HSE06 predicts that WMoO4 (space group P-1) (remark: without scattering by spins) has a phonon thermal conductivity along a at 300 K from the BTE with HSE06 force constants of 30.40 W/mK, a κ_ph,b (300 K, HSE06 BTE) of 30.77 W/mK, a c-axis lattice thermal conductivity at 300 K from the Boltzmann transport equation with HSE06 of 41.32 W/mK, an isotropic average of κ_l at 300 K in the absence of isotopic disorder (HSE06 Boltzmann transport calculation) of 34.45 W/mK and a phonon thermal conductivity in the direction of highest conductivity at 300 K from HSE06 Boltzmann transport calculations of 41.52 W/mK.